Simulation summary

| formula | symmetry | theory | electronic density of states near the Fermi level (within about 0.2 eV) [states/eV per atom] |
|---|---|---|---|
| Mg2Ir2Ga3 | C2/m | TPSS | 0.376 |